Calculated properties

## orthorhombic Ga5P3Se3 [Pmm2, orthorhombic]
HSE06 with spin–orbit coupling results
thermoelectric power of the undoped crystal at 900 K with density-of-states scattering: -805 uV/K